Simulation summary

Ag4In [I4/m] | DFT (PBEsol) | unit cell volume (10 atoms) 175.2 Å³
InGa5B2Sb8 [R3m] | DFT (PBEsol) | cell volume (hexagonal axes) 1270 Å³ | number of formula units Z 3 | volume per atom 26.46 Å³